First-principles data

formula  symmetry  functional  result
CaLaNi2Pb2  P-3m1  PBEsol  unit-cell volume 132.9 Å³; number of atoms in the cell 6
TbOs2Si2  I4/mmm  PBEsol  unit cell volume (10 atoms) 163.1 Å³; volume per atom 16.31 Å³
CaMgTeSO8  P3m1  PBEsol  cell volume V (12 atoms) 167.8 Å³; volume per atom 13.98 Å³
rock-salt HfC  Fm-3m  LDA  unit-cell volume (8 atoms) 95.96 Å³
Ag2Au2TeSe  Amm2  vdW-DF  conventional cell volume 332.4 Å³; number of formula units Z 2; volume per atom 27.70 Å³
NaUSe4  R-3m  LDA  volume of the unit cell (hexagonal axes) 430.0 Å³; number of atoms in the cell 18
HfTiPd6Zn4  I4/mmm  r2SCAN+D3(BJ)  unit cell volume 348.6 Å³; number of atoms in the cell 24
LiSm2OsO6  P21/c  r2SCAN  volume of the unit cell 237.4 Å³; number of formula units Z 2
Ti2Pt2GeSi  R3m  r2SCAN  conventional cell volume (hexagonal axes) 309.2 Å³; number of atoms in the cell 18
defect chalcopyrite HgGa2Te4  -  r2SCAN+rVV10  unit-cell volume 445.3 Å³; number of atoms in the cell 14; volume per atom 31.81 Å³
Hf5Ge2Sb2  Cmce  r2SCAN  volume of the conventional unit cell (Z = 4) 742.7 Å³; volume per atom 20.63 Å³
Ba2PI  R-3m  r2SCAN+rVV10  cell volume (hexagonal axes) 478.8 Å³; number of formula units Z 3; volume per atom 39.90 Å³
InCrO3  R-3  r2SCAN  unit cell volume (hexagonal axes) 335.5 Å³; number of atoms in the cell 30
Bi2P2Te2S  P2/m  PBEsol  conventional cell volume 351.8 Å³; number of atoms in the cell 14
La2YIrO7  Ama2  PBEsol  unit-cell volume (Z = 4) 599.5 Å³
WO3  P4/nmm  PBEsol  volume of the conventional unit cell (Z = 2) 109.9 Å³
CsSb  P63/mmc  r2SCAN  cell volume 300.1 Å³; number of formula units Z 2
CuFeBr4  P-42c  r2SCAN+U+rVV10  conventional cell volume 333.0 Å³; number of formula units Z 2
Au2AgPdIn2  C2  r2SCAN  conventional cell volume 218.8 Å³; number of formula units Z 2
Na3WN3  Cc  HSE06+D3  unit-cell volume 808.1 Å³; number of atoms in the cell 56
Mg12Zn3GaSe16  R3m  HSEsol  unit cell volume (hexagonal axes, 192 atoms) 4829 Å³
MgAgAs  P4/nmm  HSE06  unit cell volume (Z = 2) 114.5 Å³
Cu5InP  P4/mmm  vdW-DF2  unit cell volume (7 atoms) 110.4 Å³; volume per atom 15.78 Å³
gillespite I (BaFeSi4O10)  -  PBE0  unit-cell volume 925.4 Å³; number of atoms in the cell 64